Task: estimate the GFN1-xTB (tight binding) result for SiGe (Pmma).
Answer: volume of the unit cell (4 atoms) 92.40 Å³

Q: What does PBEsol give for PbAu2 (I41/amd)?
A: The cell volume V is 251.6 Å³ and the number of atoms in the cell is 12.

Q: What does SevenNet-l3i5 (machine-learned potential) give for RbO3Cl (P21/m)?
A: The volume of the unit cell is 208.8 Å³, the number of formula units Z is 2 and the volume per atom is 20.88 Å³.

Task: estimate the PBEsol result for AgAu3Sc2 (P4mm).
Answer: cell volume V (Z = 1) 107.2 Å³

Q: What does r²SCAN give for Sc3Ti4Ge2N10 (P-3m1)?
A: The volume of the conventional unit cell is 203.7 Å³, the number of atoms in the cell is 19 and the volume per atom is 10.72 Å³.

Task: estimate the revTPSS result for TiNbMoAl (F-43m).
Answer: cell volume 258.4 Å³ and number of formula units Z 4

Task: estimate the PBE result for 2H-InCuO2 (P63/mmc).
Answer: cell volume V (8 atoms) 113.1 Å³

Task: estimate the PBEsol result for Nb3Co2Al3 (P-62m).
Answer: conventional cell volume (Z = 1) 120.2 Å³ and volume per atom 15.03 Å³

Q: What does PBEsol give for Al2CdZn2 (I4/mmm)?
A: The conventional cell volume (10 atoms) is 177.7 Å³.

Q: What does r2SCANh give for Ti2ZrZn3N6 (P31m)?
A: The volume of the unit cell (12 atoms) is 133.3 Å³.

Q: What does LDA give for PtNiSi2 (Pmc21)?
A: The cell volume V is 104.9 Å³ and the number of formula units Z is 2.

Q: What does r²SCAN give for SrMg2Sn2 (P21/m)?
A: The cell volume V (Z = 2) is 279.9 Å³ and the volume per atom is 27.99 Å³.